Y6RhP2Se3 [C2/m]; r2SCAN; elastic constant (C11) 156 GPa; elastic constant (C12) 37.2 GPa; elastic constant (C13) 45.9 GPa; elastic constant (C22) 145 GPa; elastic constant (C23) 65.3 GPa; elastic constant (C33) 133 GPa
La2Pt4Sb3Sn [P-4m2]; r2SCAN; interband ε2 (3 eV) 12; interband ε2 (5 eV) 7.9
K2PbSnAs2 [P3m1]; BLYP; shear modulus (Hill average) 11.19 GPa; Young's modulus (Hill average) 27.84 GPa; elastic constant C11 40.04 GPa; elastic constant C12 10.64 GPa; elastic constant C13 10.06 GPa
Ca4TiN4 [P-1], N vacancy, site 2i at 0.03 0.29 0.89; r2SCAN with HSE06 band edges (remark: further charges may be stable); emission width at 300 K (electron capture at charge +3) 0.39 eV
CoFe3Nb2 [R-3m]; AM05 (remark: doubtful: it includes the strain energy of another functional's geometry); energy of formation -0.20 eV/atom
InLaOSe2 [Aem2]; r2SCAN; gap slope with pressure -78.6 meV/GPa; calculated gap slope with log volume 4.87 eV; calculated least direct gap slope with log volume 4.51 eV; hydrostatic bulk modulus 61.9 GPa
Ga2MgO4 [R3m]; r2SCAN; largest longitudinal e 0.35 C/m²; largest longitudinal d 1.5 pC/N; largest shear d 2.8 pC/N; size of hydrostatic d 0.5 pC/N; largest longitudinal g 16.2 mV m/N; largest thickness coupling k2 0.4 %
orthorhombic BaPd (010)/cubic NbRuSb (110) interface; r2SCAN+rVV10 with HSE06 band edges (remark: this method failed a lab check: a barrier's change between two metals on one substrate); electron barrier 0.442 eV; hole barrier 0.551 eV
La6RuSn2 [P-62m]; r2SCAN; calculated band gap with spin-orbit coupling 0.00 eV
tetragonal InGaP2 (001) [zincblende (100)] with a tetragonal MnGa (001) overlayer; r2SCAN+rVV10; shortest distance across 2.38 Å
C14 Laves phase Fe2Nb [P6_3/mmc]; r2SCAN; absorption of a small sphere in water (400 to 700 nm) 11 μm²/μm³; absorption of a small sphere in water (700 to 1350 nm) 3.8 μm²/μm³
GePt2Y [P6_3/mmc]; r2SCAN; volume 18.6 Å³/atom
AuBaSSe2Y [Cmcm]; r2SCAN+rVV10 and r2SCAN; strongest infrared line 147 cm-1; strongest infrared line's intensity 433 km/mol; total infrared intensity 1766 km/mol; highest polar longitudinal frequency 261 cm-1
HfS3SeZr [Pm], uniaxial strain ∥ [001]: +2%, transverse dimensions constant; HSE06+D3; lowest optical phonon at the zone centre (negative if imaginary) 61.22 cm⁻¹
V2MoRu [P4/mmm]; r2SCAN; colour CIELAB (L*) 82; colour CIELAB (a*) 1; colour CIELAB (b*) 1; colour CIELAB (C*) 2
BeS2Zn [Pmc2_1], hole carriers; r2SCAN + SOC; highest power factor over relaxation time (with a coefficient of at least 100 microvolt per K, 300 K) 4.7 ×10¹⁰ W/(m K² s); highest power factor over relaxation time (with a coefficient of at least 100 microvolt per K, 600 K) 22 ×10¹⁰ W/(m K² s)
GaNbO4 [C2/m], Nb vacancy; r2SCAN with HSE06 band edges (remark: further charges may be stable); zero phonon line (hole capture at charge -2) 2.89 eV; relaxation energy (hole capture at charge -2) 1.11 eV; mean phonon energy (hole capture at charge -2) 77 meV; classical barrier to nonradiative capture (hole capture at charge -2) 0.72 eV; emission peak if radiative (hole capture at charge -2) 1.79 eV; emission width at 300 K (hole capture at charge -2) 0.72 eV
Sr2IrTaO6 [C2/m]; r2SCAN + SOC; undoped Seebeck coefficient (900 K) -790 μV/K
Mn2CoB2 [P4/mbm]; r2SCAN; volume 9.1 Å³/atom
Pd3Pt4Cu2 [C2/m]; r2SCAN; states at the Fermi level 1.24 per eV per atom
Ga4AlAs3N2 [C2]; rev-vdW-DF2 (remark: doubtful: it includes the strain energy of another functional's geometry); energy of mixing from Ga4AlN5 and Ga4AlAs5 in the I-4 structure 158.5 meV/atom
CaF6Mn [R-3m]; r2SCAN (remark: without LO-TO splitting); top optical phonon 648 cm-1
H6K4Ru [R-3c]; r2SCAN shifted to the HSE06 gap; refractive index at long wavelengths 1.79; electronic permittivity 3.21; refractive index at 589 nm 1.86; birefringence at long wavelengths 0.005; birefringence at 589 nm 0.005; onset of direct absorption at 1 per μm 2.95 eV
Nb2O3 [C2/c], electron carriers; HSE06 + SOC; Seebeck coefficient at 300 K (doping 1e+18 per cm³) 1 μV/K; Seebeck coefficient at 300 K (doping 1e+19 per cm³) 1 μV/K; Seebeck coefficient at 300 K (doping 1e+20 per cm³) 1 μV/K; Seebeck coefficient at 300 K (doping 1e+21 per cm³) -2 μV/K
PaPuGe2O8 [I-4m2]; r2SCAN; site moments (Pa) 0.15 μB; site moments (Pu) 4.29 μB
TaZn4Zr [F-43m]; r2SCAN; wavelength (dip in reflectance) 430 nm; reflectance (dip in reflectance) 42 %
Bi3Sr2Zn2 [Cmcm]; r2SCAN+rVV10; states at the Fermi level per eV per atom of its element (Sr 4d) 0.11; states at the Fermi level per eV per atom of its element (Zn 3d) 0.003; states at the Fermi level per eV per atom of its element (Bi 6s) 0.017; states at the Fermi level per eV per atom of its element (Bi 6p) 0.21
interface of Ba0.5Sr0.5Hf0.5Ge0.5O3 with La0.5Bi0.5Al0.25Sc0.75O3 on KNbO3(001); a dielectric-dependent hybrid + SOC; hole barrier from the first layer into the second -1.024 eV; calculated first layer's gap 6.757 eV; calculated second layer's gap 4.114 eV
S7Si2Y2 [C2/m]; r2SCAN (remark: without LO-TO splitting); top optical phonon 534 cm-1
PuTe2 [P4/nmm]; r2SCAN+rVV10; sizes of spin moments (with spin-orbit coupling, Pu) 4.90 μB; net spin moment (with spin-orbit coupling) 4.96 μB per formula unit
Pb4HgSTe4 [I4mm]; r2SCAN; energy of formation -0.39 eV/atom
CsCu3O2 (0001) surface [P-3m1]; r2SCAN+rVV10; surface energy 0.39 J/m2